crystal, space group, case, method, result
FrMnF3, Pm-3m, -, r2SCAN+U, electron density-of-states effective mass 0.39 m_e; effective DOS Nc (T = 300 K) 6.2e+18 per cm³; E(next same-spin CB) − E(lowest CB) 1.04 eV; hole effective mass mp* 17 m_e; mh* (DOS) 40 m_e; valence-band effective DOS at 300 K 6.3e+21 per cm³
(112) C10H20CaN2O8S2 surface, "P-1, #2", "top layer O, then H, from the bulk band edges", r2SCAN+rVV10, VBM depth below vacuum 7.06 eV
La3Ir7Ga2, "R-3m, #166", -, r²SCAN, average imaginary part of the interband relative permittivity (800–2500 nm) 55
monoclinic indium monoselenide, -, -, r2SCAN + spin-orbit coupling, largest principal value of the undoped σ/τ tensor at 600 K 4.1e-05 ×10¹⁸ per Ω m s; largest principal value of the undoped σ/τ tensor at 900 K 0.0053 ×10¹⁸ per Ω m s; second-largest principal value of intrinsic σ/τ at 600 K 2.3e-05 ×10¹⁸ per Ω m s; second-largest principal value of intrinsic σ/τ at 900 K 0.0031 ×10¹⁸ per Ω m s; intrinsic conductivity per relaxation time σ/τ at 600 K along the least conductive axis 1.9e-05 ×10¹⁸ per Ω m s; intrinsic conductivity per relaxation time σ/τ at 900 K along the least conductive axis 0.0024 ×10¹⁸ per Ω m s